Computed values

formula; space group; method; volume [Å^3/atom]
tetragonal CdLa2S4; I-42d, #122; PET-OMAD-S (machine-learned potential); 22.6